Computed values

Q: What does rVV10 give for HfSn$_{3}$S$_{4}$Se$_{4}$ in Cm?
A: The volume of the conventional unit cell is 609.3 Å³ and the number of formula units Z is 2.

Q: What does PET-OMat-S (machine-learned potential) give for La$_{4}$BiSb$_{2}$Te in P$\bar{1}$?
A: The volume of the conventional unit cell (Z = 2) is 564.8 Å³ and the volume per atom is 35.30 Å³.

Q: What does PET-OMat-S (machine-learned potential) give for Tl in P63/mmc?
A: The volume of the conventional unit cell (2 atoms) is 63.06 Å³.

Q: What does r2SCAN+rVV10 give for EuZrI$_{6}$ in C2/c?
A: The volume of the conventional unit cell (Z = 4) is 1345 Å³.

Q: What does DFT-HSE06 give for BeOsSi in I4mm?
A: The volume of the conventional unit cell (Z = 2) is 67.29 Å³.

Task: estimate the r2SCAN+rVV10 result for Ba$_{3}$PdO$_{4}$ in I4/mmm.
Answer: volume of the conventional unit cell (Z = 2) 285.3 Å³

Q: What does r2SCAN+U+rVV10 give for RbCaFe$_{2}$Br$_{8}$ in P$\bar{1}$?
A: The volume of the conventional unit cell is 781.0 Å³, the number of atoms in the cell is 24 and the volume per atom is 32.54 Å³.

Q: What does GFN1-xTB (tight binding) give for PbSi3C4 in P3m1?
A: The volume of the conventional unit cell is 100.9 Å³, the number of atoms in the cell is 8 and the volume per atom is 12.61 Å³.

Task: estimate the DFT-PBEsol result for orthorhombic SrCuO$_{2}$.
Answer: volume of the conventional unit cell (Z = 4) 224.3 Å³

Q: What does MACE-MPA-0 (machine-learned potential) give for FeIr3 in Pm-3m?
A: The volume of the conventional unit cell is 56.12 Å³, the number of atoms in the cell is 4 and the volume per atom is 14.03 Å³.

Task: estimate the EAM (force field) result for Zr2Pd7 in C2/m.
Answer: volume of the conventional unit cell 304.1 Å³, number of formula units Z 2 and volume per atom 16.90 Å³

Q: What does DFT (LDA) give for HgSnS in P3m1?
A: The volume of the conventional unit cell (3 atoms) is 69.85 Å³.